formula & symmetry & theory & permittivity at 633 nm (ε1) & permittivity at 633 nm (ε2) \\
\hline
Sc2Pd2In & P4/mbm & r2SCAN & -3.6 & 15 \\
SrRu$_{2}$BP & No. 107 & r2SCAN & 6.1 & 12 \\
SnBi2 & C2/m & r²SCAN+rVV10 & -36 & 6.1 \\
PtAlGe & F-43m & r2SCAN & -4.2 & 7.7 \\
CaY$_{3}$Ag$_{4}$ intermetallic & No. 123 & r2SCAN & -3.0 & 4.4 \\
calcium rhodium phosphide (Ca$_{4}$RhP) & No. 123 & r2SCAN & 6.9 & 10 \\
TaVW intermetallic & No. 74 & r2SCAN & 13 & 38 \\
Ti2CoRh & Fm-3m & r2SCAN & 14 & 21 \\